the W(111)/1L-PbI2 junction was studied in r2SCAN+rVV10, where its work function of the contact equals 4.288 eV.